Compound & Symmetry & Theory & Result \\
\hline
RhRu3La8 & Cm & r²SCAN & electrons per atom (filled shells, La 5d) 2.0; band centre from the Fermi level (filled shells, La 5d) -1.82 eV; electrons per atom (filled shells, La 4f) 0.2; band centre from the Fermi level (filled shells, La 4f) -1.95 eV; electrons per atom (filled shells, Ru 4d) 7.4; band centre from the Fermi level (filled shells, Ru 4d) -2.40 eV \\
ThP4O12 & P-1 & r²SCAN & electrons per atom (filled shells, Th 6d) 1.3; band centre from the valence band top (filled shells, Th 6d) -4.03 eV; electrons per atom (filled shells, Th 5f) 0.5; band centre from the valence band top (filled shells, Th 5f) -2.53 eV; electrons per atom (filled shells, P 3p) 1.1; band centre from the valence band top (filled shells, P 3p) -5.70 eV \\
TaTi4C5 & I4/m & r²SCAN & electrons per atom (filled shells, Ti 3d) 2.7; electrons per atom (filled shells, Ta 5d) 3.6; electrons per atom (filled shells, C 2p) 3.4; band centre from the Fermi level (filled shells, C 2p) -3.65 eV \\
AlRuNiHf & F-43m & r²SCAN & electrons per atom (filled shells, Hf 5d) 3.0; band centre from the Fermi level (filled shells, Hf 5d) -3.22 eV; electrons per atom (filled shells, Ni 3d) 8.8; band centre from the Fermi level (filled shells, Ni 3d) -2.60 eV; electrons per atom (filled shells, Ru 4d) 7.5; band centre from the Fermi level (filled shells, Ru 4d) -2.74 eV \\
Np2CeCa3N6 & C2/m & r²SCAN & electrons per atom (filled shells, Ce 5d) 1.7; band centre from the valence band top (filled shells, Ce 5d) -2.95 eV; electrons per atom (filled shells, Ce 4f) 0.9; band centre from the valence band top (filled shells, Ce 4f) -1.80 eV; electrons per atom (filled shells, Np 6d) 1.7; band centre from the valence band top (filled shells, Np 6d) -3.08 eV \\
BiGe2Te4 & Cmcm & r²SCAN+rVV10 & electrons per atom (filled shells, Bi 6s) 2.0; band centre from the Fermi level (filled shells, Bi 6s) -10.99 eV; electrons per atom (filled shells, Bi 6p) 2.7; band centre from the Fermi level (filled shells, Bi 6p) -3.34 eV; electrons per atom (filled shells, Ge 4s) 1.8; band centre from the Fermi level (filled shells, Ge 4s) -7.63 eV \\
TiNb2Sn & Ama2 & r²SCAN & electrons per atom (filled shells, Ti 3d) 2.8; band centre from the Fermi level (filled shells, Ti 3d) -1.35 eV; electrons per atom (filled shells, Nb 4d) 4.4; band centre from the Fermi level (filled shells, Nb 4d) -1.75 eV; electrons per atom (filled shells, Sn 5s) 1.2; band centre from the Fermi level (filled shells, Sn 5s) -8.33 eV \\
C14H10BrN3O3S & P-1 & r²SCAN+rVV10 & electrons per atom (filled shells, C 2p) 2.7; band centre from the valence band top (filled shells, C 2p) -5.27 eV; electrons per atom (filled shells, H 1s) 0.6; band centre from the valence band top (filled shells, H 1s) -6.52 eV; electrons per atom (filled shells, O 2p) 4.4; band centre from the valence band top (filled shells, O 2p) -3.96 eV \\
Rb2SrCd2S4 & C2/m & r²SCAN+rVV10 & electrons per atom (filled shells, Rb 4p) 6.0; band centre from the valence band top (filled shells, Rb 4p) -10.42 eV; electrons per atom (filled shells, Cd 4d) 10; band centre from the valence band top (filled shells, Cd 4d) -7.90 eV; electrons per atom (filled shells, S 3p) 5.3; band centre from the valence band top (filled shells, S 3p) -1.53 eV \\
InIrGe & P4/nmm & r²SCAN & electrons per atom (filled shells, Ge 4s) 1.4; band centre from the Fermi level (filled shells, Ge 4s) -9.26 eV; electrons per atom (filled shells, Ge 4p) 2.5; band centre from the Fermi level (filled shells, Ge 4p) -4.12 eV \\
Pd6Ba2SiSb & R-3m & r²SCAN & electrons per atom (filled shells, Ba 5p) 6.0; band centre from the Fermi level (filled shells, Ba 5p) -13.83 eV; electrons per atom (filled shells, Pd 4d) 9.5; band centre from the Fermi level (filled shells, Pd 4d) -2.97 eV; electrons per atom (filled shells, Si 3p) 2.9; band centre from the Fermi level (filled shells, Si 3p) -3.59 eV \\
In2Ag & I4_1/amd & r²SCAN & electrons per atom (filled shells, Ag 4d) 9.8; band centre from the Fermi level (filled shells, Ag 4d) -5.24 eV; electrons per atom (filled shells, In 5s) 1.2; band centre from the Fermi level (filled shells, In 5s) -5.24 eV; electrons per atom (filled shells, In 5p) 2.0; band centre from the Fermi level (filled shells, In 5p) -3.42 eV \\
Yb5Ge4 & Pnma & r²SCAN & electrons per atom (filled shells, Ge 4p) 3.0; band centre from the Fermi level (filled shells, Ge 4p) -1.96 eV \\
Mn2NbGa & P4/mmm & r²SCAN & electrons per atom (filled shells, Ga 4p) 2.6; band centre from the Fermi level (filled shells, Ga 4p) -3.55 eV \\
lutetium pyrosilicate & P2_1/c & r²SCAN & electrons per atom (filled shells, Lu 5d) 1.1; band centre from the valence band top (filled shells, Lu 5d) -2.87 eV; electrons per atom (filled shells, Lu 4f) 14; band centre from the valence band top (filled shells, Lu 4f) -1.46 eV; electrons per atom (filled shells, Si 3p) 0.9; band centre from the valence band top (filled shells, Si 3p) -4.09 eV \\
VSc2O5 & C2 & r²SCAN+U & electrons per atom (filled shells, Sc 3d) 1.2; band centre from the valence band top (filled shells, Sc 3d) -4.39 eV; electrons per atom (filled shells, V 3d) 2.9; band centre from the valence band top (filled shells, V 3d) -4.11 eV; electrons per atom (filled shells, O 2p) 4.9; band centre from the valence band top (filled shells, O 2p) -4.12 eV \\